First-principles data

When the (021) surface plane of lanthanum monogermanide (Cmcm, no. 63) (top layer La, then Ge) is calculated with DFT-r2SCAN, the electron work function is 2.22 eV.
When MgCaBaAsP (Cmc2_1, no. 36) is calculated with r2SCAN+rVV10 shifted to the HSE06 gap, the n_a(589 nm) is 3.25, the refractive index n along [010] at λ = 589 nm is 3.35 and the index of refraction for c-polarized light (589 nm) is 3.29.
We ran DFT-PBEsol on CsMg2GaSe4 (I-42m) and found that its wavenumber of the lowest-lying optical phonon at the Brillouin zone centre (negative if imaginary) is 42.99 1/cm.
When Ca2Ir4Ge3Si (P-4m2) is calculated with DFT-r2SCAN, the absorption cross section per particle volume (C_abs/V) for a small sphere immersed in water, 400 to 700 nm is 20 μm²/μm³ and the absorption cross section per particle volume (C_abs/V) for a small sphere immersed in water, 700 to 1350 nm is 5.6 μm²/μm³.
We ran r2SCAN+U on OsCuLaSrO6 (P1, no. 1) and found that its mean Bader basin volume V_Bader of Sr is 15.6 Å^3, its mean Bader basin volume V_Bader of La is 17.9 Å^3, its mean Bader basin volume V_Bader of Cu is 8.7 Å^3, its mean Bader basin volume V_Bader of Os is 10.4 Å^3 and its mean Bader basin volume V_Bader of O is 12.0 Å^3.
When ReZrSi2 (Pbam, no. 55) is calculated with DFT-r2SCAN, the DOS at E_F is 0.51 per eV per atom.
When AgMg5Ca3 (P-62m, no. 189) is calculated with DFT-r2SCAN, the mean Bader effective charge Q_B of Ca is 1.27 e, the mean Bader effective charge Q_B of Mg is -0.21 e and the mean Bader effective charge Q_B of Ag is -2.76 e.
When RhZr3O (Cmcm, no. 63) is calculated with DFT-r2SCAN, the V_zz at the Rh nucleus is 12.3 ×10²¹ V/m², the EFG asymmetry (Rh) is 0.52, the V_zz at the O nucleus is -1.22 ×10²¹ V/m², the EFG asymmetry (O) is 0.24, the O quadrupolar coupling magnitude is 0.755 MHz and the frequency of the uppermost O NQR line is 0.224 MHz.
When Cu3Er2KSe5 (Cmcm, no. 63) is calculated with r2SCAN shifted to the HSE06 gap, the n_a(589 nm) is 2.97, the refractive index n along [010] at λ = 589 nm is 2.97 and the index of refraction for c-polarized light (589 nm) is 3.17.
We ran DFT-r2SCAN on Y2NiAs (Amm2) and found that its As quadrupolar coupling magnitude is 41.0 MHz and its frequency of the uppermost As NQR line is 20.5 MHz.
When the (101) surface plane of Ru2YGe2 (I4/mmm, no. 139) (top layer Ge, then Ru) is calculated with DFT-r2SCAN, the surface energy σ is 1.97 J/m^2.
We ran r2SCAN+rVV10 with HSE06 band edges on a Fdd2 Ag2O3(110)/Fd-3m Ge(111) stack and found that its VBO (film − the substrate) is -1.34 eV and its CBO (film − the substrate) is -0.311 eV.